DFT results

Q: What does r²SCAN give for Sc2MgSiC (P4/mmm)?
A: The n(Sc 3d) per atom summed over filled states is 1.8, the EF-referenced center of mass of the occupied Sc 3d partial DOS is -2.39 eV, the n(Si 3p) per atom summed over filled states is 3.6, the EF-referenced center of mass of the occupied Si 3p partial DOS is -2.12 eV, the n(C 2p) per atom summed over filled states is 3.8 and the EF-referenced center of mass of the occupied C 2p partial DOS is -2.49 eV.

Task: estimate the WC result for chromium(II) oxide (CrO) (P42/mmc).
Answer: magnetic moment per atom 0.00 μ_B/atom

Q: What does r²SCAN+U give for silver ferrite (AgFeO2) (C2/c) (evaluated at temperature T = 300 K)?
A: The third- to second-order force ratio F3/F2 in percent at classical thermal displacements is 20, the percentage contribution of four-phonon processes to the scattering of heat-carrying phonons is 12 and the percent of lattice heat conduction due to interband phonon tunneling is 4.

Task: estimate the r²SCAN result for yttrium platinum silicide (YPtSi3) (I4mm).
Answer: Vzz at the Y nucleus 0.87 ×10²¹ V/m² and yttrium electric field gradient (EFG) asymmetry parameter 0.00

Task: estimate the r²SCAN result for Rb2CaF4 (I4/mmm).
Answer: enthalpy of formation -3.47 eV atom⁻¹

Q: What does r²SCAN + SOC give for the Ni-Cu compound NiCu (Pmmn)?
A: The μ₀M_spin is 0.29 T.

Q: What does r²SCAN with HSE06 band edges give for a F-on-O substitution in orthorhombic lanthanum scandate (Pnma) (4c site at fractional coordinates (0.47, 0.25, 0.6), growth optimized for forming this defect) (remark: further charges may be stable)?
A: The E_f(q = +1, EF = E_VBM) is -4.18 eV and the E_f(q = -1, EF = E_VBM) is 6.89 eV.

Q: What does r²SCAN+U give for Ba2NiTeO6 (R-3m)?
A: The magnetic moment per atom is 0.00 μ_B/atom.

Q: What does r²SCAN+rVV10 shifted to the HSE06 gap give for SeF (P1)?
A: The refractive index at 589 nm at 27° to the c axis is 2.11, the 589 nm refractive index along an indicatrix axis inclined at 26° to b is 2.22 and the n (λ = 589 nm, E at 7° to a) is 2.95.

Q: What does r²SCAN give for TiV2Sb (P42/mmc)?
A: The enthalpy of formation is -0.31 eV atom⁻¹.

Q: What does HSE give for a random alloy of Y1.3Sc0.7Si2O7 (C2/m) (remark: The cell didn't keep the structure that is given, since the atoms of one kind of site moved 0.11 Å together, so its values are those of a distorted form)?
A: The calculated energy gap including spin-orbit interaction is 6.55 eV and the calculated smallest direct gap is 6.64 eV.

Q: What does r²SCAN give for protactinium molybdenum silicide (Pa2MoSi2) (P4/mbm)?
A: The lightness (L*) is 79, the a* is 1, the b* coordinate in CIELAB colour space is 1 and the CIELAB chroma C* is 1.